Simulation summary

We ran PET-OMat-S (machine-learned potential) on α-silver aluminium oxide and found that its unit cell volume (hexagonal axes) is 136.3 Å³ and its number of atoms in the cell is 12.

We ran AM05 on ScAu3O6 (space group P-1) and found that its unit cell volume is 133.9 Å³ and its number of atoms in the cell is 10.

We ran PET-OMAD-S (machine-learned potential) on trigonal C6NbTa3Ti2 (space group P3m1) and found that its unit cell volume is 127.4 Å³ and its number of formula units Z is 1.

We ran PBEsol on trigonal Al2CNTa4 (space group P-3m1) and found that its unit cell volume (Z = 1) is 110.8 Å³.

We ran LDA on cubic NiSiTa (space group F-43m) and found that its unit cell volume is 172.6 Å³, its number of atoms in the cell is 12 and its volume per atom is 14.38 Å³.

We ran PET-OMat-S (machine-learned potential) on NiAl2 (space group C2/m) and found that its unit cell volume is 161.5 Å³ and its number of atoms in the cell is 12.

We ran r²SCAN on Mg3BeAl3Si2 (space group P-62m) and found that its unit cell volume is 150.1 Å³ and its number of formula units Z is 1.

When trigonal Al3As8Ga3In2 (space group P3m1) is calculated with GFN1-xTB (tight binding), the unit cell volume is 374.9 Å³ and the number of formula units Z is 1.